At the r2SCAN level, Sc3AgC (Imma, orthorhombic) shows a L* value of 74, an a* coordinate in CIELAB color space of -3, a colour coordinate b* of 2 and a chroma (C*_ab) of 4.